Formula  Space group  Case  Functional  Remark  Result
MnCO3  P2/c  (001) surface, 11.6 Å film  PBEsol+DMFT  not the ground state  maximum long-time d-shell magnetic moment in the paramagnetic phase 4.882 μ_B; max. d-shell μ_inst 4.894 μ_B
CoNi5Al2  I4/mmm, tetragonal  -  PBEsol+DMFT  -  maximum long-time d-shell magnetic moment in the paramagnetic phase 0.876 μ_B; max. d-shell μ_inst 1.555 μ_B; mass enhancement m*/m 2.019
LuNi5  P6/mmm  +2% uniaxial strain along [0001]  PBEsol+DMFT  -  maximum long-time d-shell magnetic moment in the paramagnetic phase 0.181 μ_B; max. d-shell μ_inst 1.033 μ_B; mass enhancement m*/m 1.784
CaCoS2O8  C2/m, monoclinic  +1% uniaxial strain along [100]  PBEsol+DMFT  -  maximum long-time d-shell magnetic moment in the paramagnetic phase 2.886 μ_B; max. d-shell μ_inst 2.906 μ_B
Co2FeSi  P4/mmm, tetragonal  -  PBEsol+DMFT  -  maximum long-time d-shell magnetic moment in the paramagnetic phase 2.429 μ_B; max. d-shell μ_inst 2.693 μ_B
CoPdAg2In  P3m1, trigonal  +0.8% biaxial strain in the (0001) plane  PBEsol+DMFT  -  maximum long-time d-shell magnetic moment in the paramagnetic phase 1.890 μ_B; max. d-shell μ_inst 1.969 μ_B
Mn2CoPd9  P4/mmm, tetragonal  -  PBEsol+DMFT  -  maximum long-time d-shell magnetic moment in the paramagnetic phase 4.084 μ_B; max. d-shell μ_inst 4.168 μ_B
Nb2CuCS2  P3m1, trigonal  -  PBEsol+DMFT  -  maximum long-time d-shell magnetic moment in the paramagnetic phase 0.049 μ_B; max. d-shell μ_inst 1.674 μ_B; mass enhancement m*/m 1.065
VRuTe3  R-3, rhombohedral  -  PBEsol+DMFT  -  maximum long-time d-shell magnetic moment in the paramagnetic phase 2.628 μ_B; max. d-shell μ_inst 2.933 μ_B
Mn2CoGe  F-43m, cubic  Ru_Co defect, 1 in 8  PBEsol+DMFT  -  maximum long-time d-shell magnetic moment in the paramagnetic phase 3.339 μ_B; max. d-shell μ_inst 3.539 μ_B
Pd7Pb  Fm-3m, cubic  on the lattice of Ag7Pb  PBEsol+DMFT  -  maximum long-time d-shell magnetic moment in the paramagnetic phase 0.110 μ_B; max. d-shell μ_inst 0.710 μ_B; mass enhancement m*/m 1.180
ScZrNi2  Cmmm  -  PBEsol+DMFT  -  maximum long-time d-shell magnetic moment in the paramagnetic phase 0.085 μ_B; max. d-shell μ_inst 1.033 μ_B; mass enhancement m*/m 1.169
VPt3  P63/mmc, hexagonal  -  PBEsol+DMFT  -  maximum long-time d-shell magnetic moment in the paramagnetic phase 0.643 μ_B; max. d-shell μ_inst 1.969 μ_B; mass enhancement m*/m 1.294
Fe4CoNi11  P4/mmm, tetragonal  Cu_Fe defect (site 3 of 3), 25% Cu  PBEsol+DMFT  -  maximum long-time d-shell magnetic moment in the paramagnetic phase 2.478 μ_B; max. d-shell μ_inst 2.707 μ_B
MoWGe4  Cmmm, orthorhombic  -  PBEsol+DMFT  -  maximum long-time d-shell magnetic moment in the paramagnetic phase 0.095 μ_B; max. d-shell μ_inst 1.708 μ_B; mass enhancement m*/m 1.040
Fe2BC3  Fmm2, orthorhombic  on the lattice of Ru2BC3  PBEsol+DMFT  -  maximum long-time d-shell magnetic moment in the paramagnetic phase 2.126 μ_B; max. d-shell μ_inst 2.500 μ_B
Pd2S3  R-3m, rhombohedral  at 4.5 GPa  PBEsol+DMFT  -  maximum long-time d-shell magnetic moment in the paramagnetic phase 0.029 μ_B; max. d-shell μ_inst 1.001 μ_B; mass enhancement m*/m 1.031
La2NiVO6  R-3, rhombohedral  at 3 GPa  PBEsol+DMFT  -  maximum long-time d-shell magnetic moment in the paramagnetic phase 1.835 μ_B; max. d-shell μ_inst 1.889 μ_B
Ru3CoAgAl5  Cm, monoclinic  Ni_Ru defect (next to 1 Ag, 7 Al, 2 Co and 4 Ru), 1 in 9  PBEsol+DMFT  -  maximum long-time d-shell magnetic moment in the paramagnetic phase 1.709 μ_B; max. d-shell μ_inst 1.926 μ_B
Pd5Ni(10-10) surface  R32, rhombohedral  4.0 Å film  PBEsol+DMFT  -  maximum long-time d-shell magnetic moment in the paramagnetic phase 0.942 μ_B; max. d-shell μ_inst 1.045 μ_B
Li2TlMnBr6(100) surface  P-1, triclinic  10.4 Å film  PBEsol+DMFT  -  maximum long-time d-shell magnetic moment in the paramagnetic phase 4.179 μ_B; max. d-shell μ_inst 4.266 μ_B
PdIn2SnO6  R3  -  PBEsol+DMFT  -  maximum long-time d-shell magnetic moment in the paramagnetic phase 1.672 μ_B; max. d-shell μ_inst 1.755 μ_B
Cr3Sn  Pm-3n, cubic  -  PBEsol+DMFT  -  maximum long-time d-shell magnetic moment in the paramagnetic phase 0.389 μ_B; max. d-shell μ_inst 2.100 μ_B; mass enhancement m*/m 1.463
Hf6TiMnPd4  I4mm, tetragonal  +4.5% shear strain between [110] and [001]  PBEsol+DMFT  not the ground state  maximum long-time d-shell magnetic moment in the paramagnetic phase 2.879 μ_B; max. d-shell μ_inst 3.232 μ_B